Computed values

GaNi4Sc (Cmmm) by LDA -> cell volume 149.6 Å³, number of formula units Z 2
rock-salt manganous sulfide by PET-OMat-S (machine-learned potential) -> cell volume (Z = 4) 123.0 Å³
Sn16In15AgO56 (R-3m) by r2SCAN -> cell volume (hexagonal axes, Z = 3) 3221 Å³, volume per atom 12.20 Å³
AlMn4 (P213) by r2SCAN -> cell volume 289.0 Å³, number of formula units Z 4, volume per atom 14.45 Å³
CrNb3Se10 (Cm) by r2SCAN+rVV10 -> cell volume (56 atoms) 1254 Å³, volume per atom 22.40 Å³
Y2Tl5In (I4/mmm) by PBE -> cell volume (Z = 2) 431.7 Å³, volume per atom 26.98 Å³
AgAcAs2 (P4/nmm) by r2SCAN -> cell volume (8 atoms) 194.9 Å³, volume per atom 24.36 Å³
Sr2O2F2 (C2/m) by r2SCAN+rVV10 -> cell volume 185.9 Å³, number of formula units Z 2, volume per atom 15.49 Å³
In4AuCu (P4/mmm) by r2SCAN -> cell volume 133.2 Å³, number of atoms in the cell 6
SnGePb8 (Imm2) by r2SCAN -> cell volume 785.1 Å³, number of formula units Z 2
ScNiTlF6 (P312) by SCAN+rVV10 -> cell volume (Z = 1) 148.2 Å³, volume per atom 16.46 Å³
Sc3InO (Pm-3m) by PBEsol -> cell volume 84.77 Å³, number of formula units Z 1, volume per atom 16.95 Å³
BiYO3 (R3c) by r2SCAN -> cell volume (hexagonal axes) 476.9 Å³, number of atoms in the cell 30
AlSbFe2O6 (R3) by PET-OMat-S (machine-learned potential) -> cell volume (hexagonal axes) 321.7 Å³, number of formula units Z 3
MoW2N3 (Amm2) by PBE -> cell volume (12 atoms) 123.9 Å³
RhTh (Pm-3m) by r2SCAN+rVV10 -> cell volume (2 atoms) 44.34 Å³